Calculations on Cd$_2$Cs$_3$Pb$_2$Rb (Pm, #6) with DFT (r2SCAN) yield a unit cell volume (8 atoms) of 374.0 Å³.

With r²SCAN0, we obtain for monoclinic KClO3 (P21/m) a unit cell volume of 168.4 Å³, a number of formula units Z of 2 and a volume per atom of 16.84 Å³.

Calculations on hcp Cd with RPBE+D3 yield a conventional cell volume (2 atoms) of 46.91 Å³ and a volume per atom of 23.45 Å³.

Calculations on PbSe$_5$Sn$_4$ (C2/m, #12) with DFT (r2SCAN) yield a unit-cell volume of 553.7 Å³ and a number of atoms in the cell of 20.

Calculations on Hg5Cd5Te2S8 (C2) with r²SCAN+rVV10 yield a unit cell volume of 1076 Å³ and a number of formula units Z of 2.

Calculations on AcPt$_3$ (P6$_3$/mmc, #194) with DFT (r2SCAN) yield a unit cell volume of 483.4 Å³ and a number of atoms in the cell of 24.

With DFT-PBEsol, we obtain for Br$_4$I$_2$K$_2$Ti (C2/m, #12) a volume of the unit cell (18 atoms) of 597.6 Å³.

With HISS, we obtain for Ag$_2$GaGeSr (Imm2, #44) a unit cell volume (10 atoms) of 220.2 Å³.